| formula | symmetry | method | reflection dip wavelength λ_dip [nm] | R_min at the reflectivity dip [%] |
|---|---|---|---|---|
| Sc6ZrS8 | Fm-3m | r2SCAN meta-GGA | 480 | 4 |
| Hf₃Se₄ | C2/m | r2SCAN meta-GGA | 480 | 22 |